First-principles data

Li2AlBS4 (P21) by DFT (PBE) → magnetic moment 0.00 μB per atom
Ni2BiNaO6 (No. 149) by r2SCAN+U → magnetic moment 0.00 μB per atom
PbLi10Si2O10 (No. 12) by DFT (r2SCAN) → magnetic moment 0.00 μB per atom
InZn2Ca (No. 51) by DFT (r2SCAN) → magnetic moment 0.00 μB per atom
SnIrZrLi (No. 216) by DFT (r2SCAN) → magnetic moment 0.00 μB per atom
CaC2O4F2 (No. 43) by DFT (PBE) → magnetic moment 0.00 μB per atom
RbTaO3 (rubidium tantalate) (No. 148) by DFT (r2SCAN) → magnetic moment 0.00 μB per atom
Sc3C2Cl (No. 164) by DFT (r2SCAN) → magnetic moment 0.00 μB per atom
OsLa2I2 (No. 166) by vdW-DF3-opt2 → magnetic moment 0.00 μB per atom
InNa3SiS4 (No. 4) by DFT (r2SCAN) → magnetic moment 0.00 μB per atom
AuKGeH (No. 156) by DFT (PBE) → magnetic moment 0.00 μB per atom
MgCdF4 (Cmc21) by DFT (r2SCAN) → magnetic moment 0.00 μB per atom